DFT results

Q: What does HSE06 give for Hg2Ge2PAs3 (#1) (remark: doubtful: it includes the strain energy of another functional's geometry)?
A: The total energy with respect to the C2 configuration with 50% unlike-atom pairs is 1.098 meV per atom.